{"compound": "InO", "space_group": "I4/mmm", "method": "HSE06 + SOC", "thermopower of the undoped material at 900 K assuming DOS-proportional scattering [uV/K]": -892}